{"compound": "NaBaSrO6I", "space_group": "F-43m", "method": "PBEsol", "remark": "doubtful: the cell and its end members may not have kept one structure", "formation energy referenced to the Fm-3m phases of NaBa2O6I and NaSr2O6I [meV atom⁻¹]": 5.523}